Computed values

Formula & Symmetry & Theory & Remark & Result \\
\hline
scheelite-type PbWO4 & I41/a & PBE+D3 & D3 may have made this false & unit cell volume (Z = 4) 366.0 Å³ \\
HgCdSe$_2$ & I$\bar{4}$2d & PET-OMat-S+D3(BJ) (machine-learned potential) & - & cell volume V (16 atoms) 465.9 Å³ \\
zinc-blende tin carbide & F$\bar{4}$3m & PBEsol & - & unit cell volume (Z = 4) 127.4 Å³; volume per atom 15.93 Å³ \\
HgZn$_7$S$_6$Se$_2$ & P3m1 & PBEsol+U & - & volume of the conventional unit cell (16 atoms) 332.8 Å³; volume per atom 20.80 Å³ \\
LaPtSbO$_6$ & P312 & HSE06 & - & cell volume (Z = 1) 124.6 Å³ \\
K$_2$In$_2$SiGe$_3$O$_{12}$ & P1 & HSE06 & - & conventional cell volume 264.3 Å³; number of atoms in the cell 20; volume per atom 13.22 Å³ \\
yttrium orthoaluminate (YAlO$_3$) & R$\bar{3}$c & PBEsol & - & cell volume (hexagonal axes) 301.4 Å³; number of atoms in the cell 30 \\
Ca$_3$SiH$_2$ & Cmcm & r2SCAN & - & unit cell volume (24 atoms) 486.5 Å³ \\
Na2Cr3Si2O8 & P4 & r²SCAN+U & - & unit cell volume (Z = 1) 183.5 Å³ \\
Ba2CuTaTe5 & P-1, #2 & r2SCAN & - & conventional cell volume (Z = 8) 2503 Å³ \\
GeSb2Se2Te2 & R-3m & PET-OMat-S (machine-learned potential) & - & cell volume (hexagonal axes, 21 atoms) 576.1 Å³ \\
CsRbSr$_2$P$_2$ & P4mm & PET-MAD-S 1.6 (machine-learned potential) & - & unit-cell volume 229.2 Å³; number of atoms in the cell 6 \\
PuOsGeH$_2$ & Cmcm & r2SCAN & - & conventional cell volume 248.0 Å³; number of atoms in the cell 20; volume per atom 12.40 Å³ \\
NiSc$_{24}$Se$_{24}$S$_{23}$ & P1 & r2SCAN & - & unit cell volume 1548 Å³; number of formula units Z 1 \\
LiMg$_2$Sn & Fm$\bar{3}$m & r2SCAN & - & unit cell volume (Z = 4) 341.8 Å³ \\
RbK2I3 & Immm, #71 & vdW-DF3-opt1 & - & unit cell volume 522.6 Å³; number of formula units Z 2 \\